DFT results

r2SCAN meta-GGA run on HfFe6Al6 in Immm finished: energy above hull = 0.0 meV/atom, cohesive energy = 4.63 eV/atom, states at Fermi level = 0.41 per eV per atom, unenhanced Sommerfeld coefficient = 12.7 mJ/(mol K²), density = 6.35 g/cm³, formation energy with spin-orbit coupling = -0.330 eV/atom
PBEsol+DMFT run on NiPt in Pmma, at 9 GPa finished: electronic heat capacity coefficient γ = 15.312 mJ/(mol K²); vs measured: Pt0.5Ni0.5 (alloy, disordered fcc, Fm-3m) at ambient pressure: Sommerfeld coefficient = 12.81 mJ/(mol K²) (polycrystal, disordered, low-temperature specific heat)
r2SCAN meta-GGA run on Mn2Pd4GaSn in R-3m, rhombohedral finished: energy above hull = 9 meV/atom, cohesive energy = 4.18 eV/atom, states at Fermi level = 0.34 per eV per atom, unenhanced Sommerfeld coefficient = 6.48 mJ/(mol K²), density = 9.70 g/cm³, formation energy with spin-orbit coupling = -0.551 eV/atom
r2SCAN meta-GGA run on Y3Mg2Pd4 in C2/m finished: energy above hull = 52 meV/atom, cohesive energy = 4.32 eV/atom, states at Fermi level = 0.47 per eV per atom, unenhanced Sommerfeld coefficient = 9.90 mJ/(mol K²), density = 6.43 g/cm³